Computed values

crystal; space group; method; result
bismuth selenoiodide; Pnma, no. 62; HSEsol; "cell volume 388.7 Å³; number of atoms in the cell 12"
WSSe; R3m, no. 160; PET-MAD-S 1.6+D3(BJ) (machine-learned potential); "volume of the unit cell (hexagonal axes) 171.6 Å³; number of formula units Z 3; volume per atom 19.07 Å³"
MoPd3; Pm-3m, no. 221; PET-OMat-S (machine-learned potential); "unit-cell volume (Z = 1) 61.40 Å³; volume per atom 15.35 Å³"
GdTa3O9; C2/m; DFT-r2SCAN; "volume of the conventional unit cell (Z = 4) 608.9 Å³; volume per atom 11.71 Å³"
SrCd2; Imma, no. 74; DFT-r2SCAN; "unit cell volume 348.4 Å³; number of formula units Z 4; volume per atom 29.03 Å³"
Zr3TiN4; P-3m1, no. 164; DFT-r2SCAN; "unit cell volume (8 atoms) 91.28 Å³; volume per atom 11.41 Å³"
Na2KVF6; Fm-3m, no. 225; SevenNet-0 (machine-learned potential); "conventional cell volume 690.0 Å³; number of formula units Z 4"
V5Ta3; P4/mmm, no. 123; OFR2; "volume of the unit cell 119.3 Å³; number of formula units Z 1"